{"compound": "Ba2RuO5(OH)", "space_group": "Cm, No. 8", "method": "r2SCAN meta-GGA", "O–H nearest-neighbor distance [Å]": 0.97, "Ru–O nearest-neighbor distance [Å]": 1.78, "Ba–O nearest-neighbor distance [Å]": 2.66}